Si2ZrGeO8 (I-42m) was studied in HSE06@PBE, where its calculated smallest direct gap equals 5.583 eV.
Mg2InN (P63/mmc) was studied in r2SCAN meta-GGA, where its energy of the cheapest swap of two unlike atoms equals 1.29 eV.
SnSi2 (P3m1) (+3.6% biaxial strain in the (0001) plane, other dimensions held) was studied in HSE06 hybrid DFT, where its calculated smallest direct gap equals 0.384 eV.
AlCu3Pt4 (I4/mmm) was studied in r2SCAN meta-GGA, where its volume equals 13.6 Å³ per atom.
CuTa (Pm-3m) was studied in EAM (force field), where its volume equals 14.5 Å³ per atom.
Within r2SCAN+rVV10, a-Ge–Te–Se (16 at.% Ge, 35 at.% Te and 49 at.% Se) (remark: a learned potential made the glass) is found to have a density of 4.816 g/cm³, a Young's modulus of 17.251 GPa, a mean coordination of 2.390, a mean bond length of 2.519 Å and a formation energy of -0.047 eV/atom.
Within r2SCAN meta-GGA, the (111) surface of WAlB (Cmcm) is found to have a work function of 4.41 eV.
Within r2SCAN meta-GGA, ZnIn2O4 (Cmcm) is found to have a volume of 11.7 Å³ per atom.